{"formula": "Ag7Hg2 intermetallic", "sg": "No. 164", "xc": "DFT-r2SCAN", "net magnetization [Bohr magnetons per atom]": 0.00}
{"formula": "BiScS3", "sg": "Pnma", "case": "temperature: 300", "xc": "r2SCAN+rVV10", "c-axis κ_lat at room temperature from first-principles Boltzmann transport (r²SCAN) [W/mK]": 1.33}
{"formula": "Hf2Ni2Ga intermetallic", "sg": "No. 65", "xc": "DFT-r2SCAN", "mean Bader basin volume V_Bader of Hf [Å^3]": 14.6, "mean Bader basin volume V_Bader of Ni [Å^3]": 15.3, "mean Bader basin volume V_Bader of Ga [Å^3]": 19.9}
{"formula": "Tb2Ti2O5S2", "sg": "I4/mmm", "case": "Ti vacancy, in the growth that favours it most", "xc": "r2SCAN with HSE06 band edges", "defect formation energy E^f for a mid-gap Fermi level [eV]": 4.22}
{"formula": "silver magnesium fluoride Ag2Mg3F8", "sg": "No. 12", "xc": "DFT-r2SCAN", "electron polaron coupling constant α": 3.71, "stabilisation energy of the electron polaron [meV]": 183, "polaron mass for electrons [m₀]": 1.4, "average longitudinal optical (LO) phonon energy [meV]": 47}
{"formula": "Sr2P2O7(011) surface", "sg": "No. 62", "case": "Sr-terminated, with O beneath, from the bulk band edges", "xc": "DFT-r2SCAN", "E_vac − E_VBM [eV]": 5.39}
{"formula": "gamma-ZnCl2", "case": "p-type conduction", "xc": "HSE06+SOC", "Seebeck coefficient at 600 K and a carrier concentration of 1e+18 cm⁻³ [μV K⁻¹]": 787, "Seebeck coefficient at 600 K and a carrier concentration of 1e+19 cm⁻³ [μV K⁻¹]": 589, "Seebeck coefficient at 600 K and a carrier concentration of 1e+20 cm⁻³ [μV K⁻¹]": 392, "Seebeck coefficient at 600 K and a carrier concentration of 1e+21 cm⁻³ [μV K⁻¹]": 210}
{"formula": "RuSbO4", "sg": "No. 13", "xc": "DFT-r2SCAN", "magnitude of the spin contribution to the ruthenium magnetic moment in the presence of SOC [μB]": 0.62}
{"formula": "Mg2BC2", "sg": "I4/mmm", "xc": "DFT-r2SCAN", "isotropic aggregate V_S [km s⁻¹]": 4.515, "Θ_D (elastic) [K]": 666.7}
{"formula": "cesium silver gallium bromide CsAgGa2Br8", "sg": "No. 147", "xc": "r2SCAN+rVV10", "formation energy per atom [eV atom⁻¹]": -1.10}
{"formula": "M'-LuTaO4", "sg": "P2/c", "case": "O 1s core level, reference: IrO2, in space group 136", "xc": "DFT-r2SCAN", "BE relative to the VBM [eV]": 527.95, "core-electron binding energy shift (ΔCEBE) [eV]": -2.05, "initial-state contribution to the binding energy shift [eV]": -3.67, "screening contribution to the core-level shift [eV]": 1.62}
{"formula": "lithium lanthanum iron oxide LiLa2FeO6", "sg": "No. 148", "xc": "BEEF-vdW", "remark": "not the ground state", "largest on-site spin moment [μB]": 2.312}
{"formula": "CoPd2 intermetallic", "sg": "No. 71", "case": "moments aligned ↑↑↓↓", "xc": "DFT-PBEsol", "remark": "doubtful", "E − E(parallel-spin start) [meV per Co atom]": 59.10}
{"formula": "La4PSe3", "sg": "No. 65", "xc": "r2SCAN+rVV10", "free-carrier plasma energy without interband screening [eV]": 3.79, "minimum unscreened plasma energy over polarizations [eV]": 3.56, "lowest-energy plasmon [eV]": 1.85, "optical transparency window width ΔE above the plasmon [eV]": 0.00, "solar absorptance α_s (opaque) [%]": 51, "T_vis of a 10 nm film [%]": 78}
{"formula": "silver zinc scandium fluoride Ag2ZnScF7", "sg": "No. 44", "case": "p-type conduction", "xc": "HSE06+SOC", "remark": "The holes are so heavy that they may hop rather than move in bands, which the calculation assumes", "maximum power factor per unit relaxation time (PF/τ) at room temperature [×10¹⁰ W/(m K² s)]": 4.4, "maximum power factor per unit relaxation time (PF/τ) at 600 K [×10¹⁰ W/(m K² s)]": 3.4, "maximum power factor per unit relaxation time (PF/τ) at 900 K [×10¹⁰ W/(m K² s)]": 2.6}
{"formula": "Hg2SeTe", "sg": "No. 156", "case": "+0.75% uniaxial strain parallel to [1-100]", "xc": "DFT-r2SCAN", "energy relative to the unstrained structure [meV per atom]": 0.151, "σ_uniaxial (tensile > 0) [GPa]": 0.227}